Computed values

Calculations on PtFe15 (Pm-3m) with MEAM (force field) yield a unit cell volume (Z = 1) of 191.1 Å³.